Calculated properties

Crystal	Symmetry	Method	Result
trigonal BaMg2BiSb	P3m1	r2SCAN+rVV10	average on-site IFC (Ba) 58 N/m; average on-site IFC (Mg) 63 N/m; average on-site IFC (Bi) 86 N/m; average on-site IFC (Sb) 86 N/m
tetragonal Sr2BiNiO6	I4/m	HSE06	calculated band gap 0.87 eV